Simulation summary

AcLiTeF₂ [R3m]
functional: hybrid DFT (HSE06)
unit cell volume (hexagonal axes, 15 atoms): 303.0 Å³